Calculated properties

rev-vdW-DF2 run on 2H-tantalum ditelluride finished: magnetic moment = 0.00 μB/formula unit
r²SCAN+rVV10 run on aluminum tantalum molybdenum oxide AlTaMoO6 (space group Cmmm, No. 65) finished: magnetic moment = 0.00 μB per formula unit
PBEsol+SOC run on uranium vanadium oxide UV2O6 (space group P-31m, No. 162) finished: total spin moment = 3.74 μB per formula unit
r²SCAN+U+rVV10 run on PbCuAsO4 (space group P2/c) finished: net magnetic moment = 0.00 μB per formula unit
HSE06 run on ZrMnAu4 intermetallic (space group C2/m, No. 12) (remark: another spin order may be lower) finished: magnetic moment per formula unit = 4.62 μB
r2SCAN run on strontium zinc antimonide SrZnSb2 (space group Pnma, No. 62) finished: total magnetic moment = 0.00 μB per formula unit
r2SCAN run on Ti2FeIr (space group Fm-3m) finished: net magnetic moment = 0.85 μB per formula unit
PBEsol run on CrRuPt4 (space group Pmmm) finished: magnetic moment = 0.00 μB per formula unit
r²SCAN+rVV10 run on Mg2GaSbN4 (space group Pmn2_1, No. 31) finished: total magnetic moment = 0.00 μB per formula unit
r²SCANh run on lithium strontium niobium sulfide LiSrNbS4 (space group I-4, No. 82) finished: net moment m per formula unit = 0.00 μB
r²SCAN+rVV10 run on cerium telluride Ce2Te5 (space group Cmcm, No. 63) (remark: the magnetic order is undecided) finished: net magnetic moment = 1.84 μB per formula unit
r2SCAN run on beta-mercuric sulfide finished: magnetic moment per formula unit = 0.00 μB
r²SCAN+U run on lanthanum manganese fluoride LaMnF6 (space group C2/c, No. 15) finished: magnetic moment per formula unit = 0.00 μB
HSE06 run on silver(I) nitrate (space group R-3c, No. 167) finished: total spin moment per formula unit = 0.00 μB
r2SCAN run on potassium iron cobalt arsenide KFeCoAs2 (space group P4/nmm, No. 129) finished: net magnetic moment = 0.00 μB/formula unit
HSE06 run on Pb2MgF6 (space group Imm2) finished: magnetic moment per formula unit = 0.00 μB
HSE06+D3 run on lanthanum niobium fluoride LaNbF7 (space group P2_1/c, No. 14) finished: net magnetic moment = 0.00 μB/formula unit
r²SCAN+rVV10 run on In3Te4I (space group Cm, No. 8) finished: magnetic moment = 0.00 μB per formula unit
HSE06 run on epsilon-triiron nitride finished: total spin moment = 9.68 μB per formula unit
r2SCAN run on Y3Ga3Mo2O12 (space group Ia-3d) finished: total spin moment per formula unit = 0.00 μB
r2SCAN run on MoVSe4 (space group P-6m2) finished: magnetic moment = 0.99 μB/formula unit
r2SCAN run on Mn3Ge (space group Pm-3m) (remark: other calculations of this phase find no net moment) finished: total magnetic moment per formula unit = 9.21 μB
r²SCAN+D3(BJ)+SOC run on HfVSe2Te2 (space group P2/m, No. 10) (remark: another spin order may be lower) finished: net moment = 1.36 μB/formula unit
r2SCAN run on YMn8Fe4 (space group Cm) finished: net moment m per formula unit = 1.41 μB
r2SCAN run on trivanadium tetrasulfide (space group C2/m, No. 12) finished: magnetic moment = 0.00 μB/formula unit
r2SCAN run on strontium rhodium phosphide SrRh2P4 (space group I4/mmm, No. 139) finished: total magnetic moment = 0.00 μB per formula unit
HSE06 run on calcium palladium vanadium oxide Ca3PdV12O32 (space group P-1, No. 2) (remark: the magnetic order is undecided) finished: magnetic moment = 4.00 μB/formula unit
r2SCAN run on barium lead manganese oxide BaPbMn2O6 (space group P6_3mc, No. 186) finished: total magnetic moment = 0.00 μB per formula unit
vdW-DF2 run on barium manganese fluoride (space group Cmc2_1, No. 36) (remark: in its own antiferromagnetic order) finished: total spin moment = 0.00 μB/formula unit
rVV10 run on vanadium manganese telluride VMn3Te8 (space group R-3m, No. 166) finished: net moment m per formula unit = 10.47 μB
PBEsol run on YNiCo intermetallic (space group Imma, No. 74) (remark: other calculations of this phase find no net moment) finished: net magnetic moment = 0.84 μB per formula unit
r²SCAN+U run on La2NiMnO6 (space group P21/c) finished: net magnetic moment = 5.0 μB per formula unit